| formula | space group | theory | result |
|---|---|---|---|
| AgAl2Cu | Fm-3m, #225 | DFT-PBE | volume of the conventional unit cell (Z = 4) 246.0 Å³; volume per atom 15.37 Å³ |
| Bi2O5Sn | Cmc21, #36 | DFT-HSE06 | volume of the conventional unit cell 522.7 Å³; number of formula units Z 4; volume per atom 16.33 Å³ |
| matlockite ClFPb | - | DFT-PBEsol | volume of the conventional unit cell 123.9 Å³; number of atoms in the cell 6 |
| C3MnVY2 | C2/m, #12 | DFT-r2SCAN | volume of the conventional unit cell (28 atoms) 389.5 Å³; volume per atom 13.91 Å³ |
| H6Li2Pt | Fm-3m, #225 | DFT-HSE06 | volume of the conventional unit cell (36 atoms) 295.7 Å³ |
| B4CeRu4Th | F222, #22 | DFT-r2SCAN | volume of the conventional unit cell 591.2 Å³; number of formula units Z 4; volume per atom 14.78 Å³ |
| Fe3NNa2O4 | P21, #4 | DFT-r2SCAN | volume of the conventional unit cell 261.0 Å³; number of atoms in the cell 20 |
| GeSiO4 | Pmmm | rigid-ion Morse (force field) | volume of the conventional unit cell (12 atoms) 106.6 Å³ |
| Be2CdS4Zn | P3m1, #156 | r2SCAN+D3(BJ)-ATM | volume of the conventional unit cell 144.1 Å³; number of atoms in the cell 8 |
| Al2GaLa | Amm2, #38 | DFT-r2SCAN | volume of the conventional unit cell (Z = 4) 353.6 Å³ |
| HfPSe | Immm, #71 | DFT-PBEsol | volume of the conventional unit cell (12 atoms) 218.9 Å³ |
| Au2S6TeV3 | P-62m, #189 | PET-MAD-S 1.6 (machine-learned potential) | volume of the conventional unit cell (12 atoms) 210.2 Å³ |